1. Hg2MnTe3 (space group P3m1, no. 156): r2SCAN+rVV10 calculated bandgap energy 0.29 eV
2. calcium copper oxychloride (Ca2CuO2Cl2) (space group I4/mmm, no. 139): r²SCAN phonon contribution to the Helmholtz free energy (T = 50 K) 43 meV atom⁻¹, phonon contribution to the Helmholtz free energy (T = 100 K) 41 meV atom⁻¹, phonon contribution to the Helmholtz free energy (T = 200 K) 27 meV atom⁻¹, phonon contribution to the Helmholtz free energy (T = 298 K) 3 meV atom⁻¹, phonon contribution to the Helmholtz free energy (T = 600 K) -110 meV atom⁻¹, phonon contribution to the Helmholtz free energy (T = 1000 K) -318 meV atom⁻¹
3. MoNiPt6 (space group C2/m, no. 12): r²SCAN abs(m_spin) on Ni (SOC) 0.93 Bohr magnetons, net spin moment with SOC 1.36 μB per formula unit
4. Cu2HfSe3 (space group P21/m, no. 11), nanosheet, number of layers: 1: MACE-MPA-0+D3(BJ) (machine-learned potential) cleavage energy 0.58 J/m^2
5. SiN2 (space group Pa-3, no. 205), S_N center, in equilibrium with the competing phases the host would decompose into: r2SCAN with HSE06 band edges formation energy at the VBM for charge state +1 1.92 eV, formation energy at the VBM for charge state 0 6.30 eV, formation energy at the VBM for charge state -1 10.72 eV
6. SrCu2As2 (space group I4/mmm, no. 139): r²SCAN unscreened plasma frequency 3.65 eV, rms electron group velocity at E_F 5.47 ×10⁵ m/s, ρ_0 × λ 21.1 ×10⁻¹⁶ Ω m², plasma frequency along the direction where it is lowest 3.28 eV, highest plasma frequency ω_p in any direction 3.83 eV, resistivity scaling figure of merit ρλ for the best axis 19.3 ×10⁻¹⁶ Ω m²
7. CaNbRh2 (space group P4/mmm): r²SCAN stiffness matrix element C11 191 GPa, stiffness matrix element C12 104 GPa, stiffness matrix element C13 68.1 GPa, stiffness matrix element C33 177 GPa, stiffness matrix element C44 36.6 GPa, stiffness matrix element C66 44.9 GPa
8. Rh3Cu7 (space group C2/m), (110) surface, 7.0 Å film: r²SCAN avg. NN distance r_NN 2.495 Å, height difference between the highest and lowest nuclei in the film 6.145 Å, separation of the closest pair of atoms 2.479 Å
9. TaIr3In2 (space group P4/mmm, no. 123): r²SCAN mean atoms-in-molecules (AIM) charge on Ta 1.53 e, mean atoms-in-molecules (AIM) charge on Ir -1.05 e, mean atoms-in-molecules (AIM) charge on In 0.81 e
10. BaMn2O(PO4)2 (space group C2, no. 5), evaluated at temperature T = 300 K: r2SCAN+U upper cut-off frequency enclosing 50% of the integrated spectral thermal conductivity κ(ω) 56 cm⁻¹, upper cut-off frequency enclosing 90% of the integrated spectral thermal conductivity κ(ω) 155 cm⁻¹
11. Na2BiF6 (space group P42/mnm, no. 136): r²SCAN mean Na Bader volume 8.2 Å3, mean Bi Bader volume 14.9 Å3, mean F Bader volume 17.9 Å3
12. KNaTiS3 (space group Cmcm, no. 63): r2SCAN+rVV10 hole effective mass along c 0.50 m0, m_h* along b 3.1 m0, m_h* (∥ a) 27 m0
13. Sr2Ag2MnO2Se2 (space group I4/mmm, no. 139): r²SCAN density of states within about 0.2 eV of the Fermi energy 0.130 states/eV per atom, spin polarization near the Fermi level -24.10 %, G_VRH 36.09 GPa, Young's modulus (Voigt–Reuss–Hill average) 92.44 GPa, second-order elastic constant C11 128.5 GPa, second-order elastic constant C12 60.05 GPa
14. NaSnAsSe3 (space group P21/m): r2SCAN+rVV10 calculated minimum direct band gap 0.49 eV, calculated band gap with SOC 0.33 eV
15. LiSmSn (space group P63mc, no. 186): r²SCAN ε″ (interband, 0.5 eV) 14, ε″ (interband, 0.75 eV) 16, ε″ (interband, 1 eV) 18, ε″ (interband, 1.25 eV) 17, ε″ (interband, 1.5 eV) 19, ε″ (interband, 2 eV) 19
16. Al0.25Ga0.75As0.625Sb0.375/In0.1875Ga0.8125As0.5Sb0.5 on InP(001): HSE06 with spin–orbit coupling conduction-band edge of the second layer above that of the first layer -0.193 eV, valence-band edge of the first layer above that of the second layer -0.202 eV, calculated band gap of the first layer 0.985 eV, calculated band gap of the second layer 0.589 eV